Computed values

Calculations on NbMoSe4 (space group Pmma, no. 51) with HSE06+D3(BJ) (remark: doubtful: it includes the strain energy of another functional's geometry) yield a ΔE relative to the Pmmn configuration of 0.701 meV/atom.